Simulation summary

Formula & Symmetry & Theory & Remark & Result \\
\hline
Sc$_2$Si & P$\bar{6}$2m & r2SCAN meta-GGA & - & total spin moment 1.93 μB per formula unit \\
AlTaMoO$_6$ & P2$_1$/c & r²SCAN+rVV10 & - & net moment 0.00 μB/formula unit \\
CsAg$_4$Sb$_2$ & Cmmm & r2SCAN meta-GGA & - & net moment 0.00 μB per formula unit \\
Cs$_3$PuO$_4$(OH)$_2$·3H$_2$O & C2/c & r2SCAN meta-GGA & - & total magnetic moment per formula unit 1.00 μB \\
InGa$_3$TeSe$_3$ & R3m & r²SCAN+rVV10 & - & magnetic moment per formula unit 0.00 μB \\
SrIn & Fdd2 & r²SCAN+rVV10 & - & total magnetic moment 0.00 μB per formula unit \\
ZnVF$_5$ & C2/c & SCAN & other calculations of this phase find no net moment & magnetic moment per formula unit 2.00 μB \\
MnZn$_3$ & Pm$\bar{3}$m & WC & not the ground state & magnetic moment 2.49 μB/formula unit \\
ZrSiSe$_4$ & C2/m & r²SCAN+rVV10 & - & total spin moment per formula unit 0.00 μB \\
Pd$_3$Zn$_{10}$ & I$\bar{4}$2m & r2SCAN meta-GGA & - & net moment per formula unit 0.00 μB \\
Hf$_2$MoCo$_6$Al$_3$ & P4/mmm & r2SCAN meta-GGA & doubtful; another spin order may be lower & net magnetic moment 5.48 μB per formula unit \\
V$_4$CdO$_{10}$ & Amm2 & DFT (PBEsol) & another spin order may be lower & net moment per formula unit 2.00 μB \\
Ba$_{17}$Ca$_9$MnO$_{27}$ & P3m1 & PBE0 & the magnetic order is undecided & magnetic moment 5.00 μB per formula unit \\
CuAu$_3$Ga$_3$AlTe$_8$ & P$\bar{4}$ & r2SCAN meta-GGA & - & net moment 0.00 μB/formula unit \\
Ca$_3$YO$_4$ & Pm$\bar{3}$m & r2SCAN meta-GGA & - & magnetic moment 0.00 μB/formula unit \\
CrRuCl$_6$ & P2/c & r²SCAN+U & the magnetic order is undecided & magnetic moment 0.00 μB per formula unit \\